formula; symmetry; functional; result
InZrI6; C2; r2SCAN+rVV10; unit cell volume (Z = 2) 642.4 Å³
BaCO3; R3m; r2SCAN; "unit cell volume (hexagonal axes) 224.7 Å³; number of formula units Z 3"
alpha-Sm; -; BEEF-vdW; "unit cell volume (hexagonal axes, 9 atoms) 306.4 Å³; volume per atom 34.05 Å³"
Heusler Co2TiAl; Fm-3m; BLYP; "unit-cell volume 204.5 Å³; number of atoms in the cell 16"
AuLi; P213; r2SCAN; "volume of the unit cell 122.6 Å³; number of formula units Z 4"
SrCo2Al9; P6/mmm, No. 191; HSE06; "cell volume V 206.7 Å³; number of atoms in the cell 12"
Cr4As3; Cm, No. 8; r2SCAN; "volume of the unit cell 455.6 Å³; number of formula units Z 4"
VMo3O6; R-3; r2SCAN+U; conventional cell volume (hexagonal axes, Z = 6) 691.8 Å³
Nb5MoRu4; P4/mmm; PBEsol; "unit cell volume 156.1 Å³; number of atoms in the cell 10"
Ce2CuO4; Cmce; MACE-MPA-0 (machine-learned potential); "volume of the unit cell (28 atoms) 384.8 Å³; volume per atom 13.74 Å³"
GdPdSb; P63mc; MACE-MPA-0 (machine-learned potential); unit cell volume (6 atoms) 138.2 Å³
PbBi2HfO6; R3; MACE-MPA-0+D3(BJ) (machine-learned potential); "cell volume (hexagonal axes) 471.2 Å³; number of formula units Z 3"
TaGe2; P6222; r2SCAN; "unit cell volume 144.3 Å³; number of formula units Z 3"
TlPbSnBr5; C2/c, No. 15; r2SCAN+rVV10; unit cell volume (Z = 4) 1180 Å³
delta-NbNi3; -; r2SCAN-L; "unit-cell volume 97.94 Å³; number of atoms in the cell 8"
VRuSi; F-43m; MACE-MPA-0 (machine-learned potential); "volume of the conventional unit cell (Z = 4) 191.0 Å³; volume per atom 15.91 Å³"
rock-salt MgSe; Fm-3m; r2SCAN; unit-cell volume (Z = 4) 163.1 Å³
Heusler LuPd2Sn; -; r2SCAN; "unit cell volume 296.2 Å³; number of formula units Z 4"
CNSeI; P21, No. 4; r2SCAN+D4; unit cell volume (Z = 2) 216.6 Å³
Ba2HfReO6; Fm-3m, No. 225; r2SCAN; "volume of the unit cell 556.0 Å³; number of formula units Z 4"
SrBeAsH; P3m1; r2SCAN; "unit cell volume (Z = 1) 65.37 Å³; volume per atom 16.34 Å³"
CeFeO3; Pnma, No. 62; r2SCANh; "cell volume 238.8 Å³; number of formula units Z 4"
15R-ZnS; -; Stillinger-Weber (force field); "unit cell volume (hexagonal axes) 592.6 Å³; number of formula units Z 15"
LiSn2Te3; P-3m1, No. 164; r2SCAN; "unit cell volume 175.7 Å³; number of atoms in the cell 6"